Computed values

HSE06 gives Zn5MnO4(BO3)2 (Pmc21) a largest sphere-integrated Mn moment magnitude of 2.94 μ_B. HSE06 predicts that Mn3OF5 (C2/m) has a largest sphere-integrated Mn moment magnitude of 4.20 μ_B. HSE06 predicts that CrVO3 (P1, No. 1) has a largest sphere-integrated Cr moment magnitude of 2.45 μ_B and a largest sphere-integrated V moment magnitude of 1.52 μ_B. HSE06 gives Pb2V3O9 (Cc, No. 9) a largest sphere-integrated V moment magnitude of 0.71 μ_B.